Simulation summary

According to r2SCAN meta-GGA, Zn₃IrSc₃Ge₂ [P-62m, #189] has an absorption of a small sphere in water (400 to 700 nm) of 13 μm²/μm³ and an absorption of a small sphere in water (700 to 1350 nm) of 5.5 μm²/μm³.
According to r2SCAN meta-GGA, Ga₂FeLa₈ [C2/m, #12] has a largest spin moment within a sphere of 2.56 μB.
According to HSE06 hybrid DFT, Ba2ScUO6 [Fm-3m] has a sizes of the largest moments within atomic spheres (U) of 0.87 μB.
According to AM05, OsBaSbO₆ [P312, #149] has a density of states within about 0.2 eV of the Fermi level of 0.404 states/eV per atom, a spin polarisation near the Fermi level of 63.05 % and a largest spin moment on one atom of 1.681 μB.
Experimentally, unstrained TiSi2 (C49, Cmcm) has a resistivity of 60 μΩ cm. According to r2SCAN meta-GGA, TiSi₂ [Cmcm, #63] (at the lattice parameters of ZrSi₂) has a phonon-limited resistivity at 300 K of 34.1 μΩ cm.
At the DFT (PBEsol) level, ordered Cd₀.₆Hg₀.₄Se [I-4m2, #119] shows a volume of 28.4 Å³ per atom.
According to r2SCAN meta-GGA, a (11-20)-oriented surface of CuSiAsS [R3m, #160] (top layer CuSiAsS, then CuSiAsS) has a computed gap at face of 0.00 eV.
According to r2SCAN+rVV10, C26H36Br2N4O6 [P-1] has a field gradient Vzz (Br) of 75.6 ×10²¹ V/m², a field gradient's asymmetry (Br) of 0.05, a quadrupole coupling size (Br) of 564 MHz and a highest NQR line (Br) of 282 MHz.